{"compound": "CdOSc3", "space_group": "Pm-3m, cubic", "method": "DFT (r2SCAN)", "cell volume (5 atoms) [Å³]": 86.65, "volume per atom [Å³]": 17.33}